Nowotny–Juza MgLiAs / HSE06+SOC / 900 K intrinsic carrier concentration 8.3e+14 cm⁻³
HfRhCa2O6 in P21/c, at 600 K / r2SCAN / intragranular κ_lat along the a axis (grain size 100 nm) 2.3 W m-1 K-1 / lattice thermal conductivity κ_L of an individual 100 nm crystallite along the b axis 2.3 W m-1 K-1 / c-axis κ_ph within one 100 nm crystallite 2.4 W m-1 K-1
Mg2Ga2Se2S3 in P-3m1 / r2SCAN+rVV10 / mean atoms-in-molecules (AIM) basin volume for Mg 5.7 Å3 / mean atoms-in-molecules (AIM) basin volume for Ga 13.7 Å3 / mean atoms-in-molecules (AIM) basin volume for Se 32.3 Å3 / mean atoms-in-molecules (AIM) basin volume for S 29.5 Å3
V2Dy2O7 in Fd-3m / r2SCAN+U (remark: 4f levels left out) / calculated smallest direct band-gap energy E_g,dir 0.69 eV
MgCaPH in R-3m, +2% biaxial strain in the (11-20) plane, other dimensions held / MACE-MPA-0 (machine-learned potential) / wavenumber of the lowest-lying optical phonon at the Brillouin zone centre (negative if imaginary) 102.2 1/cm
ErTaIr6 in P4/mmm / r2SCAN / G-modulus 161 GPa / Young's modulus 406 GPa
CsAgSnCl6 in P312, +4.5% shear strain between [11-20] and [1-100] / r2SCAN0 / calculated E_g^dir 4.348 eV
BeLi2SiO4 in Pc, at 300 K / r2SCAN / cubic anharmonicity of the forces at classical thermal amplitudes as a percentage of the harmonic term 15 / % of heat-carrying phonon scattering from 4ph processes 3 / percentage of lattice thermal conductivity from wave-like tunnelling 2
TlPuCl4 in C2/c / r2SCAN+rVV10 / magnetization M 0.83 μB/atom
AgInSiSe4 in I-4, at 300 K / r2SCAN+rVV10 / median mean free path of heat-carrying phonons 49 nm / median v_g of heat-carrying phonons 1.5 km s⁻¹ / median phonon lifetime (heat-carrying modes) 28 ps
Sr5Ag2Bi5 in C2/m / r2SCAN+rVV10 / 44 component of the elastic stiffness tensor in Voigt notation 19.6 GPa / 55 component of the elastic stiffness tensor in Voigt notation 21.0 GPa / 66 component of the elastic stiffness tensor in Voigt notation 22.8 GPa / 15 component of the elastic stiffness tensor in Voigt notation 13.6 GPa / 25 component of the elastic stiffness tensor in Voigt notation -4.1 GPa / 35 component of the elastic stiffness tensor in Voigt notation 6.9 GPa
Mg4P6ON12 in I-43m, (100) surface plane, top layer half a layer of P, then Mg2N4, from the bulk band edges / HSE06 / surface electron affinity (EA) 1.77 eV
ZrTi4HfN6 in P3m1 / r2SCAN / cell volume per atom 10.3 Å^3/atom
InScY2N in P4/mmm / r2SCAN / principal component of the electric field gradient at the indium site -4.64 ×10²¹ V/m² / asymmetry parameter of the electric field gradient at In 0.00 / absolute value of the nuclear quadrupole coupling constant of indium 86.5 MHz / In NQR frequency ν_NQR (highest line) 14.4 MHz / principal component of the electric field gradient at the nitrogen site 0.29 ×10²¹ V/m² / asymmetry parameter of the electric field gradient at N 0.00
GaCoY2 in Amm2 / r2SCAN / real permittivity ε′ at 633 nm -5.0 / ε″(633 nm) 19
Ga2Co2Se5 in P-3m1 / HSE06 (remark: doubtful: it includes the strain energy of another functional's geometry) / E_form -0.54 eV per atom